| Compound | Space group | Method | Remark | Total magnetic moment [μB per formula unit] |
|---|---|---|---|---|
| BaMg3Cd2Bi4 | P-3m1 | r2SCAN | - | 0.00 |
| TiOF (titanium(III) oxyfluoride) | R-3m, rhombohedral | AM05 | another spin order may be lower | 0.99 |